Simulation summary

NiSb (F-43m) by PW91 → conventional cell volume 184.8 Å³, number of atoms in the cell 8, volume per atom 23.10 Å³
Fe3Co (Cmmm) by MACE-MPA-0 (machine-learned potential) → volume of the unit cell (Z = 2) 93.93 Å³, volume per atom 11.74 Å³
Cu5GaGe (Cmcm) by r2SCAN meta-GGA → conventional cell volume (28 atoms) 366.8 Å³
Cs2Tl4Se3 (P-1) by r²SCAN+rVV10 → volume of the unit cell (Z = 2) 633.2 Å³
MgCdSSe (Pmm2) by DFT (PBEsol) → unit cell volume 101.3 Å³, number of formula units Z 1, volume per atom 25.32 Å³
RuPt (R-3m) by MACE-MPA-0 (machine-learned potential) → volume of the conventional unit cell (hexagonal axes) 88.24 Å³, number of atoms in the cell 6
BaLa4Pt4Au (Cmcm) by r²SCAN+rVV10 → cell volume V 1051 Å³, number of atoms in the cell 40, volume per atom 26.27 Å³
Zr6Mn8Ni8Ge7 (Fm-3m) by DFT (PBE) → unit cell volume 1609 Å³, number of atoms in the cell 116
TiFe5Al4 (P4/mmm) by r2SCAN meta-GGA → volume of the unit cell 123.9 Å³, number of atoms in the cell 10
NbPtS2Se2 (P-3m1) by HSE06+D3(BJ) → conventional cell volume (6 atoms) 115.6 Å³, volume per atom 19.26 Å³
HfSi4C3Ge2 (Cm) by DFT (PBEsol) → cell volume V 288.4 Å³, number of formula units Z 2
orthorhombic TaNi3 by MS1 → conventional cell volume (Z = 2) 94.76 Å³
Sc5Nb3Fe6Be9Al (R3m) by r2SCAN meta-GGA → volume of the unit cell (hexagonal axes) 958.3 Å³, number of formula units Z 3
Ru3Ni2Al5 (P4/mmm) by r2SCAN meta-GGA → unit cell volume 127.2 Å³, number of formula units Z 1
α-Co2SiO4 by AM05 → unit-cell volume 280.3 Å³, number of formula units Z 4, volume per atom 10.01 Å³
TaHf2MoCo2 (Fmm2) by GAM → cell volume V 386.0 Å³, number of formula units Z 4
Cs3Mn2VO6 (P-1) by PBE+U → cell volume V 488.2 Å³, number of atoms in the cell 24
Sr3HfV2O9 (P-3m1) by r2SCAN meta-GGA → unit cell volume (Z = 1) 182.0 Å³
NiPt2Be3 (P-3m1) by r2SCAN meta-GGA → volume of the conventional unit cell (Z = 1) 63.18 Å³, volume per atom 10.53 Å³
ordered HgS0.2Te0.8 (R3m) by PET-OMat-S (machine-learned potential) → unit cell volume (hexagonal axes) 1048 Å³, number of atoms in the cell 30
ScIn3Se6 (Pm) by r²SCAN+rVV10 → cell volume V 269.6 Å³, number of atoms in the cell 10
Ga7P4Sb3 (R3) by PET-OMAD-S (machine-learned potential) → unit-cell volume (hexagonal axes, Z = 3) 975.8 Å³
Ga2Al3Sb5 (I-4m2) by PET-MAD-S 1.6 (machine-learned potential) → unit-cell volume 586.1 Å³, number of formula units Z 2
ordered Ge0.5Si0.5O2 (I4_1md) by DFT (PBEsol) → unit cell volume 207.1 Å³, number of atoms in the cell 24, volume per atom 8.629 Å³